DFT results

We ran HSE on Ge1 Li1 Na1 O3 (C2/m, #12) and found that its total magnetic moment per atom is 0.00 μB/atom.
We ran r²SCAN on Cs1 O5 Se1 V1 (P2₁, #4) and found that its total magnetic moment per atom is 0.00 μB/atom.
We ran HSE on matlockite (PbClF) (P4/nmm) and found that its clamped-ion dielectric permittivity ε(∞) is 4.10, its minimum optical vibrational frequency is 34 cm⁻¹ and its frequency of the highest phonon mode is 350 cm⁻¹.
We ran r2SCAN+D4 on AcGeTe4 (Pmn21) (wavelength: 633, thickness: 10) and found that its minimum plasma energy over polarizations is 0.26 eV, its optical reflectivity at a wavelength of 633 nm is 35 %, its plasmonic figure of merit −ε′/ε″ at 633 nm is 0.00, its lightness index L* is 69, its red–green coordinate a* is -5 and its yellowness (b*) is -2.
We ran r²SCAN on Al1 O3 Sc1 (R3c, #161) and found that its total magnetic moment per atom is 0.00 μB/atom.
We ran GGA-PBEsol on Cu3AlRh2O6 (C2/m) and found that its density ρ is 6.540 g/cm3, its average nearest-neighbor distance ⟨dNN⟩ is 1.874 Å, its lattice parameter along the a axis is 5.191 Å, its b-axis lattice constant is 8.988 Å, its length of lattice vector c is 5.914 Å and its angle between the a and c axes of the conventional cell is 107.1 degrees.
When a slab cut parallel to the (112̄0) plane of Cu1 Ti1 (film thickness ~8 Å) is calculated with GGA-PBEsol, the work function Φ is 3.25 eV.
We ran SevenNet-0 (machine-learned potential) on As1 C1 Hf1 Ti1 (P4/mmm, #123) and found that its lowest q = 0 optical phonon frequency ν_opt (minus sign if imaginary) is -215.6 cm⁻¹.